PBEsol, quasi-harmonic to first order, at constant pressure gives Ti2AlB2 (Cmmm) an isobaric heat capacity Cp at room temperature (PBEsol) of 92.5 J/(mol K).
PBEsol, quasi-harmonic to first order, at constant pressure predicts that γ-TiAl (P4/mmm) has an isobaric heat capacity Cp at room temperature (PBEsol) of 46.2 J/(mol K).
PBEsol, quasi-harmonic to first order, at constant pressure, with the electrons' part, if any predicts that Gd3B2N4 (Immm) has an isobaric heat capacity Cp at room temperature (PBEsol) of 162.0 J/(mol K).
PBEsol, quasi-harmonic to first order, at constant pressure, with the electrons' part, if any predicts that Zr2Co (I4/mcm) has an isobaric heat capacity Cp at room temperature (PBEsol) of 75.3 J/(mol K).